Calculated properties

r2SCAN run on Ti2MoSi [P4/mmm] finished: ratio of absorption cross-section to particle volume for a small sphere suspended in water at wavelengths of 400 to 700 nm = 9.4 μm²/μm³, ratio of absorption cross-section to particle volume for a small sphere suspended in water at wavelengths of 700 to 1350 nm = 3.9 μm²/μm³